Calculations on CoNi3S4 (P-43m) with r2SCAN yield a unit cell volume of 131.3 Å³, a number of formula units Z of 1 and a volume per atom of 16.41 Å³.
Calculations on zinc aluminum selenide (P4̄2m) with SevenNet-l3i5 (machine-learned potential) yield a unit cell volume of 172.4 Å³ and a number of formula units Z of 1.
With PET-OMAD-S (machine-learned potential), we obtain for dipotassium disulfide (P6̄m2) a unit-cell volume of 118.1 Å³, a number of atoms in the cell of 4 and a volume per atom of 29.53 Å³.
With PBEsol, we obtain for ZrTa₂C₃ (P3̄m1) a conventional cell volume (Z = 1) of 68.86 Å³ and a volume per atom of 11.48 Å³.
Calculations on Pb₂SnSe₃ (Pmmn) with PBEsol yield a volume of the conventional unit cell (Z = 2) of 330.9 Å³ and a volume per atom of 27.58 Å³.
Calculations on kesterite Cu₂ZnSnO₄ with PBEsol yield a unit cell volume (Z = 2) of 204.1 Å³.
Calculations on Ba₂IrScO₆ (Fm3̄m) with MS0 yield a cell volume V (Z = 4) of 545.3 Å³.
With r2SCAN+rVV10, we obtain for Re2Pt2Se5Te3 (P3m1) (remark: doubtful) a volume of the unit cell of 277.2 Å³ and a number of atoms in the cell of 12.
With MACE-MPA-0 (a learned potential that was trained on PBE), at its own relaxed structure and not DFT's, we obtain for LaAu (Pnma) a unit-cell volume (8 atoms) of 223.0 Å³.
Calculations on Pt3NiSi4 (R3) with MACE-MPA-0 (machine-learned potential) yield a unit cell volume (hexagonal axes, Z = 3) of 336.6 Å³.
With MACE-MPA-0 (machine-learned potential), we obtain for Ni₃CdN (Pm3̄m) a volume of the conventional unit cell of 58.05 Å³ and a number of atoms in the cell of 5.
Calculations on SnGe (R3m) with PET-MAD-S 1.6 (machine-learned potential) yield a unit cell volume (hexagonal axes) of 701.9 Å³, a number of formula units Z of 12 and a volume per atom of 29.25 Å³.
Calculations on Ba₃ZrTi₂O₉ (P4/mmm) with r2SCAN yield a conventional cell volume of 202.3 Å³ and a number of atoms in the cell of 15.
With PBEsol, we obtain for NbMo₅Pt₂ (P4̄m2) a volume of the conventional unit cell of 123.8 Å³, a number of formula units Z of 1 and a volume per atom of 15.48 Å³.
Calculations on CClF3 (Cmc21) with HSE06 yield a volume of the conventional unit cell (Z = 4) of 468.6 Å³.
With r2SCAN, we obtain for Cs₂KAlF₆ (P1̄) a unit-cell volume (Z = 2) of 364.0 Å³.
Calculations on Ba₂YAgO₄ (P4/mmm) with HSE06 yield a unit cell volume (Z = 1) of 160.8 Å³.
Calculations on CeCdN2 (R-3m) with r2SCAN yield a unit cell volume (hexagonal axes) of 219.1 Å³ and a number of formula units Z of 3.
With r2SCAN+rVV10, we obtain for RbSc₁₃Ti₆S₃₂ (P1̄) a unit cell volume (Z = 1) of 1154 Å³.
With PBEsol, we obtain for Cd₄SeS₂Te (Pmm2) a conventional cell volume of 220.5 Å³ and a number of atoms in the cell of 8.
Calculations on hexagonal Gd2O3 (P-3m1) with CHGNet 0.3.0 (machine-learned potential) yield a conventional cell volume (5 atoms) of 72.52 Å³ and a volume per atom of 14.50 Å³.
With PBE+U, we obtain for Ni₂AgCu₃F₁₂ (Cmmm) a unit cell volume of 447.1 Å³ and a number of formula units Z of 2.
With PBEsol+SOC, we obtain for SnSi3 (P-4m2) a cell volume of 93.38 Å³ and a number of atoms in the cell of 4.
Calculations on PdCuAl₂ (Fm3̄m) with GAM yield a cell volume V of 225.3 Å³, a number of formula units Z of 4 and a volume per atom of 14.08 Å³.
Calculations on MnPt₅Ag₂ (I4/mmm) with r2SCAN yield a unit cell volume (16 atoms) of 249.4 Å³ and a volume per atom of 15.59 Å³.
With r2SCAN+D4, we obtain for PH₄Cl₃ (P1̄) a cell volume V (16 atoms) of 261.0 Å³.
Calculations on strontium dibromide (Pbcn) with r2SCAN yield a unit cell volume of 456.5 Å³ and a number of formula units Z of 4.
With r2SCAN, we obtain for LiCuIn₂Te₄ (I4̄) a unit-cell volume of 506.7 Å³ and a number of atoms in the cell of 16.
With PBE, we obtain for CsCdF3 (Pm-3m) a cell volume of 95.31 Å³, a number of formula units Z of 1 and a volume per atom of 19.06 Å³.
With r2SCAN, we obtain for elemental iron (Fm3̄m) a volume of the unit cell of 1156 Å³ and a number of atoms in the cell of 92.
With r2SCAN+rVV10, we obtain for LZC (P3̄1c) a cell volume of 401.9 Å³, a number of atoms in the cell of 18 and a volume per atom of 22.33 Å³.
Calculations on Au₂ZnSiTe₄ (I4̄) with B3PW91 yield a unit cell volume of 472.7 Å³ and a number of formula units Z of 2.